[r²SCAN] Ba2NbN3 [C2/c], (010) surface, ending in 2 Ba over 2 N, 2 Ba and 2 N: surface energy γ = 0.53 J m-2
[vdW-DF2] CeB₆ (cerium hexaboride) [Pm3̄m]: cell parameter a = 4.168 Å [measured: a = 4.138 Å (cubic)]
[r²SCAN] Cu₄AuSb [F4̄3m]: volume-specific absorption cross-section σ_abs/V of a small sphere in H₂O (400–700 nm) = 17 μm²/μm³, volume-specific absorption cross-section σ_abs/V of a small sphere in H₂O (700–1350 nm) = 2.4 μm²/μm³
[r2SCAN+rVV10] Na₂AgPuBr₈ [P2/m]: absolute local spin moment on Ag including SOC = 0.29 Bohr magnetons, absolute local spin moment on Pu including SOC = 3.81 Bohr magnetons, net spin magnetic moment including spin–orbit interaction = 0.94 μB per formula unit
[a learned potential] La₂NiSi [Amm2]: MLIP-relaxed energy of the most stable alternative polymorph from a structure search relative to the MLIP-relaxed crystal = 3 meV atom⁻¹
[r2SCAN+rVV10] Cs₃RbCd₂Cl₈ [P3̄m1]: electron occupation of the 3p subshell per chlorine atom = 5.7, centroid of the occupied Cl 3p PDOS (E_VBM = 0) = -0.79 eV
[r2SCAN+rVV10] Bi2Sb2Te3Se3 [R3m]: energy separation between the two highest valence bands = 0.32 eV
[r²SCAN] SrAgIn₄ [Cmcm]: free-carrier plasma energy without interband screening = 4.62 eV, minimum Drude plasma frequency over polarization directions = 4.18 eV, first (lowest) plasmon energy = 11.03 eV, localised surface plasmon Q factor (−ε_1/ε_2) for 633 nm light = 0.86, solar energy absorption of an opaque layer = 26 %, T_vis of a 10 nm film = 21 %
[r2SCAN+U] BaBiCoO4 [P-1]: V_zz at the Ba nucleus = 12.9 ×10²¹ V/m², electric field gradient asymmetry η at the barium nucleus = 0.71, Ba NQCC (absolute value) = 73.4 MHz, highest ν_NQR(Ba) = 39.7 MHz, V_zz at the Bi nucleus = -68.1 ×10²¹ V/m², electric field gradient asymmetry η at the bismuth nucleus = 0.48
[r2SCAN+rVV10] NbWSe₅ [P2₁/m]: mean atomic volume = 22.0 Å^3/atom
[HSE] Mg6InSn [P-6m2] (remark: doubtful: the k-mesh, or the interpolation on it, may be too coarse): DOS within ~0.2 eV of E_F = 0.367 states/eV per atom
[HSE] In5GaP2As4 [P4mm], at 4.5 GPa: computed E_g = 0.00 eV
[r²SCAN] MnCoSi₂ [P2₁]: average Bader charge of Mn = 0.13 e, average Bader charge of Co = -0.45 e, average Bader charge of Si = 0.16 e
[r²SCAN] Zr₆WIr₅ [Immm]: N_4d(E_F) of Zr in states/(eV·Zr atom) = 0.66, N_5d(E_F) of W in states/(eV·W atom) = 0.40, N_5d(E_F) of Ir in states/(eV·Ir atom) = 0.90
[r²SCAN] SrMg₂Sn₂ [P2₁/m]: Drude plasma energy ħΩ_p = 2.41 eV, RMS Fermi velocity = 6.78 ×10⁵ m/s, product of electrical resistivity ρ and carrier mean free path λ = 74.8 ×10⁻¹⁶ Ω m², lowest Drude plasma frequency = 0.64 eV, maximum Drude plasma frequency = 3.63 eV, product of bulk resistivity and mean free path (ρ_0λ) along the optimal axis = 38.0 ×10⁻¹⁶ Ω m²
[r²SCAN] Ti₄BN₂ [Cmcm]: energy below which phonons contribute half of the electrical resistivity at 77 K = 21 meV
[r²SCAN] Pd₂Pt₃Hg₂Bi₄ [R3̄m]: mean atomic volume = 22.7 Å^3/atom
[MACE-MPA-0 (machine-learned potential)] Gd₂CoAl₄Sn₂ [I4/mmm]: mean atomic volume = 20.7 Å^3/atom
[r²SCAN] Mg5In2Al [I4/mmm]: Drude plasma energy ħΩ_p = 7.66 eV, RMS Fermi velocity = 11.2 ×10⁵ m/s, product of electrical resistivity ρ and carrier mean free path λ = 9.93 ×10⁻¹⁶ Ω m², lowest Drude plasma frequency = 7.21 eV, maximum Drude plasma frequency = 7.87 eV, product of bulk resistivity and mean free path (ρ_0λ) along the optimal axis = 9.56 ×10⁻¹⁶ Ω m²
[r2SCAN+rVV10] CsRbY₂Se₄ [P6̄m2]: electron density-of-states effective mass = 1.3 m_0, effective density of states in the conduction band at 300 K = 3.6e+19 per cm³, energy separation between the two lowest conduction bands = 0.24 eV, valence-band hole effective mass = 0.93 m_0, effective hole mass for density of states calculations = 3.0 m_0, effective DOS N_v (T = 300 K) = 1.3e+20 per cm³
[r2SCAN+rVV10] Na6BaI8 [Fm-3m]: avg. Bader vol. (Na) = 10.4 Å^3, avg. Bader vol. (Ba) = 28.0 Å^3, avg. Bader vol. (I) = 56.2 Å^3
[r²SCAN] Ba₂GaSn [P2₁/m]: E above hull = 45 meV atom⁻¹, cohesion energy = 3.22 eV/atom, crystallographic density D_x = 5.05 g/cm3, formation enthalpy with spin-orbit coupling = -0.677 eV/atom
[r²SCAN] Dy₃CuSnSe₇ [P6₃] (remark: 4f levels left out): band-gap shift per unit pressure = 26.2 meV/GPa, computed band-gap deformation potential dE_g/d ln V = -1.43 eV, computed derivative of the smallest direct gap with respect to ln V = -1.44 eV, modulus of hydrostatic compression = 54.6 GPa
[r²SCAN] La2NiPt4Si3 [P-4m2]: (ρλ)_max (worst transport axis) = 40.0 ×10⁻¹⁶ Ω m², current spin polarisation P = 8 %